With r2SCAN+rVV10, we obtain for InSn2Se3 (I4/mmm) a colour parameter L* of 79, an a* (CIELAB colour) of 1, a yellowness (b*) of -3 and a colour coordinate C* (CIELAB) of 3.
Calculations on Ti₂PtGa (P4/mmm) with r²SCAN yield a colour parameter L* of 77, an a* (CIELAB colour) of 0.00, a yellowness (b*) of 6 and a colour coordinate C* (CIELAB) of 6.
With r²SCAN, we obtain for Ca₂Au₃ZnGa₄ (P4̄m2) a colour parameter L* of 85, an a* (CIELAB colour) of -5, a yellowness (b*) of 6 and a colour coordinate C* (CIELAB) of 8.
Calculations on BaPd₂H₄ (I4₁/a) with r²SCAN yield a colour parameter L* of 64, an a* (CIELAB colour) of 12, a yellowness (b*) of 7 and a colour coordinate C* (CIELAB) of 14.
With r2SCAN+rVV10, we obtain for La₅HgTe₄ (I4/m) a colour parameter L* of 57, an a* (CIELAB colour) of 16, a yellowness (b*) of 7 and a colour coordinate C* (CIELAB) of 17.
Calculations on DyCuPb (P6₃/mmc) with r²SCAN yield a colour parameter L* of 75, an a* (CIELAB colour) of 6, a yellowness (b*) of 10 and a colour coordinate C* (CIELAB) of 11.
Calculations on Ba2Ca2Ni3C5 (C2/m) with r²SCAN yield a colour parameter L* of 64, an a* (CIELAB colour) of 2, a yellowness (b*) of 0.00 and a colour coordinate C* (CIELAB) of 2.
With r²SCAN, we obtain for Ti₂MnAl (P4/mmm) a colour parameter L* of 81, an a* (CIELAB colour) of -1, a yellowness (b*) of -3 and a colour coordinate C* (CIELAB) of 3.
With r²SCAN, we obtain for CaTiIr₂Al (I4̄m2) a colour parameter L* of 74, an a* (CIELAB colour) of 4, a yellowness (b*) of -3 and a colour coordinate C* (CIELAB) of 5.
With r²SCAN, we obtain for MgCu₄Zn₃ (P4/mmm) a colour parameter L* of 81, an a* (CIELAB colour) of 20, a yellowness (b*) of 13 and a colour coordinate C* (CIELAB) of 24.
Calculations on Sc₃MnRh₄ (P4/mmm) with r²SCAN yield a colour parameter L* of 73, an a* (CIELAB colour) of 7, a yellowness (b*) of 11 and a colour coordinate C* (CIELAB) of 13.
Calculations on Ca₂PtAg (Fm3̄m) with r²SCAN yield a colour parameter L* of 83, an a* (CIELAB colour) of 0.00, a yellowness (b*) of 19 and a colour coordinate C* (CIELAB) of 19.
Calculations on Mg₂Pd₂Pt₃ (C2/m) with r²SCAN yield a colour parameter L* of 83, an a* (CIELAB colour) of 1, a yellowness (b*) of 3 and a colour coordinate C* (CIELAB) of 3.
Calculations on epsilon-HfH₂ with r²SCAN yield a colour parameter L* of 76, an a* (CIELAB colour) of 0.00, a yellowness (b*) of 3 and a colour coordinate C* (CIELAB) of 3.
Calculations on LaCu₂As₂O₄Se₂ (C2/m) with r²SCAN yield a colour parameter L* of 59, an a* (CIELAB colour) of 6, a yellowness (b*) of 0.00 and a colour coordinate C* (CIELAB) of 6.
Calculations on LaPt₄Bi₁₂ (Im3̄) with r2SCAN+rVV10 yield a colour parameter L* of 83, an a* (CIELAB colour) of 0.00, a yellowness (b*) of 1 and a colour coordinate C* (CIELAB) of 1.